{"compound": "NbSe4", "space_group": "C2/c", "method": "r2SCAN meta-GGA", "unit cell volume (20 atoms) [Å³]": 521.6, "volume per atom [Å³]": 26.08}
{"compound": "PaCoGeH2", "space_group": "P-6m2", "method": "r²SCAN+rVV10", "unit cell volume (20 atoms) [Å³]": 229.0, "volume per atom [Å³]": 11.45}
{"compound": "C11H12N4O8Zn2", "space_group": "P-1", "method": "r²SCAN+rVV10", "unit cell volume [Å³]": 686.7, "number of formula units Z": 2}
{"compound": "RbAgCd4As2", "space_group": "R-3m", "method": "r2SCAN meta-GGA", "unit cell volume (hexagonal axes, Z = 3) [Å³]": 652.1}
{"compound": "C3Si2", "space_group": "I4_1/amd", "method": "r2SCAN meta-GGA", "unit cell volume (Z = 4) [Å³]": 186.9}
{"compound": "YPtZn2", "space_group": "Pnma", "method": "r2SCAN meta-GGA", "unit cell volume (Z = 4) [Å³]": 296.6, "volume per atom [Å³]": 18.54}
{"compound": "NdP5", "space_group": "P2_1/m", "method": "r2SCAN meta-GGA", "unit cell volume (12 atoms) [Å³]": 258.8}
{"compound": "YAgSe2", "space_group": "R-3m", "method": "rVV10", "unit cell volume (hexagonal axes) [Å³]": 297.1, "number of atoms in the cell": 12}
{"compound": "TaCrN2", "space_group": "P3m1", "method": "DFT (PBE)", "unit cell volume (4 atoms) [Å³]": 47.26, "volume per atom [Å³]": 11.82}
{"compound": "NaCaCu2N2", "space_group": "P-4m2", "method": "r2SCAN meta-GGA", "unit cell volume (Z = 1) [Å³]": 89.22}
{"compound": "Cd2PbSe2S2", "space_group": "Fmm2", "method": "r2SCAN meta-GGA", "unit cell volume [Å³]": 807.9, "number of atoms in the cell": 28}
{"compound": "NdZr3Ta2", "space_group": "P2_1/m", "method": "r2SCAN meta-GGA", "unit cell volume (Z = 12) [Å³]": 1693}
{"compound": "ordered In0.5Ga0.5As0.5Sb0.5", "space_group": "R3m", "method": "DFT (PBE)", "unit cell volume (hexagonal axes) [Å³]": 361.2, "number of atoms in the cell": 12, "volume per atom [Å³]": 30.10}
{"compound": "AlB3P4", "space_group": "R3m", "method": "GFN1-xTB (tight binding)", "unit cell volume (hexagonal axes) [Å³]": 341.2, "number of formula units Z": 3}
{"compound": "KSrRhF6", "space_group": "P312", "method": "DFT-LDA", "unit cell volume [Å³]": 139.6, "number of atoms in the cell": 9}
{"compound": "CuGa2AsTe2", "space_group": "I-4m2", "method": "HSE06+D3", "unit cell volume (12 atoms) [Å³]": 297.4}
{"compound": "Cu3GeO4", "space_group": "C2/m", "method": "HSE06 hybrid DFT", "unit cell volume [Å³]": 180.6, "number of formula units Z": 2}
{"compound": "Ta3Pt", "space_group": "Pm-3n", "method": "MACE-MPA-0 (machine-learned potential)", "unit cell volume [Å³]": 136.7, "number of atoms in the cell": 8}
{"compound": "Zr4Se5S3", "space_group": "P1", "method": "r2SCAN meta-GGA", "unit cell volume [Å³]": 269.9, "number of formula units Z": 1}
{"compound": "zinc ultraphosphate", "space_group": "P-1", "method": "r2SCAN meta-GGA", "unit cell volume [Å³]": 794.9, "number of atoms in the cell": 64, "volume per atom [Å³]": 12.42}
{"compound": "SnGe7", "space_group": "P3m1", "method": "vdW-DF2", "unit cell volume [Å³]": 228.4, "number of formula units Z": 1, "volume per atom [Å³]": 28.55}
{"compound": "Zr3N", "space_group": "P6_3/mmc", "method": "r2SCAN meta-GGA", "unit cell volume [Å³]": 145.4, "number of formula units Z": 2, "volume per atom [Å³]": 18.17}
{"compound": "RuGa2", "space_group": "Fddd", "method": "r2SCAN meta-GGA", "unit cell volume (Z = 8) [Å³]": 336.0}
{"compound": "Sc2GeTe", "space_group": "R-3m", "method": "vdW-DF3-opt1", "unit cell volume (hexagonal axes, 12 atoms) [Å³]": 270.8}
{"compound": "O3-NaScO2", "space_group": "R-3m", "method": "r2SCAN meta-GGA", "unit cell volume (hexagonal axes) [Å³]": 139.7, "number of formula units Z": 3}
{"compound": "lead(II) selenide", "space_group": "P4/nmm", "method": "DFT (PBE)", "unit cell volume (Z = 2) [Å³]": 120.7}
{"compound": "KZn2Po2", "space_group": "C2/m", "method": "r2SCAN meta-GGA", "unit cell volume [Å³]": 693.6, "number of formula units Z": 4}
{"compound": "CaBi2Te4", "space_group": "R-3m", "method": "r²SCAN+rVV10", "unit cell volume (hexagonal axes) [Å³]": 725.5, "number of atoms in the cell": 21}
{"compound": "AgFeSb", "space_group": "P4/nmm", "method": "DFT (PBEsol)", "unit cell volume (6 atoms) [Å³]": 106.3}
{"compound": "CuAgAu3", "space_group": "C2/m", "method": "r2SCAN meta-GGA", "unit cell volume (20 atoms) [Å³]": 331.4}
{"compound": "AuCr2SbO4", "space_group": "P2_1/c", "method": "r²SCAN+U+rVV10", "unit cell volume [Å³]": 817.9, "number of formula units Z": 8}
{"compound": "MgLa2TiO6", "space_group": "C2/m", "method": "DFT (PBEsol)", "unit cell volume [Å³]": 239.4, "number of formula units Z": 2}